With r²SCAN, we obtain for LaBiV2O8 (No. 119) (remark: signs depend on the cell's orientation) an electrooptic constant r13 of 15.8 pm/V and an electrooptic constant r51 of 3.73 pm/V. With mBEEF, we obtain for Ti4CSb2N (No. 164) an E_form of -0.94 eV atom⁻¹. Calculations on CuCoCrO4 (P4122) with r2SCAN+U shifted to the HSE06 gap yield a static refractive index n(0) of 2.76, an optical dielectric constant of 7.62, a refractive index at 589 nm of 3.33, a long-wavelength birefringence of 0.130, a birefringence (λ = 589 nm) of 0.866 and a direct absorption onset at α = 1 μm⁻¹ of 1.31 eV. Calculations on Sr2Pd5Cu2Sb (No. 127) with r²SCAN yield a CIELAB lightness L* of 79, a colour parameter a* of 0.00, a CIELAB yellow-blue coordinate b* of 3 and a CIELAB chroma C* of 3. Calculations on SrFeSn2Ge (I4mm) with PBEsol (remark: without LO-TO splitting) yield a maximum zone-center phonon frequency (no LO-TO splitting) of 296 cm⁻¹. With r2SCAN with HSE06 band edges, we obtain for substitutional Cr on the Mg site in brannerite-type MgV2O6 (remark: further charges may be stable) a (4+/1+) CTL above the VBM of 1.15 eV, a (4+/1+) CTL below the CBM of 3.01 eV, a (1+/0) CTL above the VBM of 3.02 eV and a (1+/0) CTL below the CBM of 1.14 eV. Calculations on LiCuH (No. 123) with RPA@r2SCAN yield an E_form of 0.11 eV atom⁻¹. Calculations on Cr5Ge3 (I4/mcm) with B3LYP yield an atomic volume of 16.3 Å3/atom.